Calculated properties

Se0.63Ge0.32S0.05 glass | r2SCAN+rVV10 (remark: a learned potential made the glass; this method failed its lab check; its conductivities tend to be low) | kAF (T = 600 K) 0.155 W/(m·K)
TaP [P-6m2] | r2SCAN | reflectivity (450 nm) 45 % | reflectivity (550 nm) 48 % | reflectivity (633 nm) 50 % | reflectivity (650 nm) 51 %
Sn3GaPd4La2 [P-4m2] | r2SCAN | small-sphere absorption in water over the 400–700 nm range 27 μm²/μm³ | small-sphere absorption in water over the 700–1350 nm range 6.8 μm²/μm³
HgCuO2 [C2/m], start: HSE06 | DFT (HSE06) | HSE06 starting-point band gap for G0W0 2.37 eV
Pd4Eu3P4 [Pmmm] | r2SCAN | μ_0M_s 1.14 T | spin polarization at the Fermi level 68 %
Hf3Zn11 [Immm] | r2SCAN | formation energy per atom -0.21 eV atom⁻¹
InMgRh2 [P4/mmm] | PBEsol | mean atomic volume 15.4 Å^3/atom
Sr3P14 [P2_1/c], strontium monovacancy (V(Sr)), site 4e at 0.2 0.16 0.39 | r2SCAN with HSE06 band edges (remark: further charges may be stable) | photoluminescence linewidth at 300 K for recombination of a conduction-band electron with the defect in charge state +2 0.42 eV
AlPtDy [Pnma] | r2SCAN | Dy 5d orbital occupancy per atom 2.1 | occupied Dy 5d band center relative to the Fermi level -2.92 eV | Pt 5d orbital occupancy per atom 9.0 | occupied Pt 5d band center relative to the Fermi level -4.05 eV | Al 3p orbital occupancy per atom 2.3 | occupied Al 3p band center relative to the Fermi level -3.18 eV
CaCoNi3O8 [R-3m] | r2SCAN | wavenumber of the lowest-lying optical phonon at the Brillouin zone centre (negative if imaginary) -460.9 cm⁻¹
Ba3Sr2CaTe6 [C2/m] | HSE06 | computed band-gap energy 2.27 eV
Z-phase TaCrN [P4/nmm], +1% biaxial strain in the (100) plane | r2SCAN+SOC | density of states within about 0.2 eV of the Fermi energy 0.338 states/eV per atom | total energy per atom referenced to zero strain 3.943 meV atom⁻¹ | mean in-plane stress σ∥ (positive = tensile) 5.666 GPa
Ga3PdCa [Cmcm] | r2SCAN | unscreened free-electron (Drude) plasma energy 4.21 eV | minimum unscreened ħω_p over polarizations 3.88 eV | lowest plasmon frequency 12.90 eV | plasmonic figure of merit −ε′/ε″ at 633 nm 0.15 | solar absorptance of an opaque sample 39 % | daylight transmittance of a 10 nm film 23 %
PdSr [P2_1/m] | PBEsol (remark: doubtful: it relaxed to a cell whose proportions differ from the given one's by over 8%) | computed band-gap energy 0.00 eV
Ag2Pt3Pd3 [C2/m] | r2SCAN | mean Bader effective charge QB of Pd 0.04 e | mean Bader effective charge QB of Pt -0.19 e | mean Bader effective charge QB of Ag 0.22 e
Ta2O5 [Cm], W on Ta's site, site 2a at 0.48 0 0.45 | r2SCAN with HSE06 band edges | number of unpaired electrons (q = +1) 0.00 | number of unpaired electrons (q = 0) 1
Cd3Se2S [Cc] | r2SCAN+rVV10 | modulus of elasticity in shear 15 GPa | Young's modulus 41 GPa
AlZnCa3 [Cmcm] | r2SCAN | C11 58.0 GPa | C12 21.1 GPa | C13 12.7 GPa | C22 40.8 GPa | C23 20.1 GPa | C33 55.4 GPa
Zn4RhSc [F-43m], -1.2% uniaxial strain along [001] | sX-LDA | computed band-gap energy 0.19 eV
BiTi8O7 (010)/TiN (100) | r2SCAN+rVV10 | work of separation W_sep 1.70 J/m^2 | shortest interatomic distance across the interface 2.13 Å | work function difference (film minus the substrate) 0.25 eV
Sc2SrO4 [Fd-3m], at 300 K | r2SCAN | median mean free path of heat-carrying phonons 33 nm | median group velocity of heat-carrying phonons 3.4 km/s | median lifetime of the phonons responsible for heat conduction 7.8 ps
RuVNbTa [P4mm] | r2SCAN | unscreened free-electron (Drude) plasma energy 5.18 eV | minimum unscreened ħω_p over polarizations 4.39 eV | lowest plasmon frequency 10.90 eV | solar absorptance of an opaque sample 38 % | daylight transmittance of a 10 nm film 19 % | spectral width of the indefinite-permittivity range 0.00 eV
GeO2 [Fm-3m] | r2SCAN | formation energy per atom -1.03 eV atom⁻¹; vs measured: GeO2 (phase not stated): formation enthalpy = -131.7 kcal/mol (298 K)
Mg6S2SeTe3 [P3m1] | SevenNet-l3i5 (machine-learned potential) | bulk modulus 40 GPa
RhAsS [Pca2_1], n-type conduction | HSE06 + SOC | Seebeck coefficient at 900 K and a carrier concentration of 1e+18 cm⁻³ -776 μV/K | Seebeck coefficient at 900 K and a carrier concentration of 1e+19 cm⁻³ -578 μV/K | Seebeck coefficient at 900 K and a carrier concentration of 1e+20 cm⁻³ -383 μV/K | Seebeck coefficient at 900 K and a carrier concentration of 1e+21 cm⁻³ -207 μV/K
C18H10I2O2S2 [P2_1/c] | HSE06+D3(BJ) | computed Eg (direct) 1.939 eV
Pd4Sr2Sb3P [P-4m2] | r2SCAN | P 3p orbital occupancy per atom 3.8 | occupied P 3p band center relative to the Fermi level -3.34 eV
Cr3B4 [Immm] | optB86b-vdW | spin magnetic moment μS on the chromium atom 0.00 Bohr magnetons
CrAl3S6 [R3] | r2SCAN | net spin moment 0.00 μB per atom
MoVSc2O6 [R3], at 600 K | r2SCAN+U | 100 × F_cubic/F_harmonic at classical thermal displacements 20 | percent 4-phonon contribution to τ⁻¹ of heat-carrying phonons 6 | wave-like tunneling share of κL in percent 9
InNiTi [P6_3/mmc] | PBEsol+DMFT | max. long-lived d moment (PM state) 0.249 Bohr magnetons | largest instantaneous d-shell moment m_inst 1.657 Bohr magnetons | quasiparticle mass renormalization 1.275
Pd2TiHf3 [P4mm], -2.4% biaxial strain in the (001) plane | HSE06 | computed band-gap energy 0.00 eV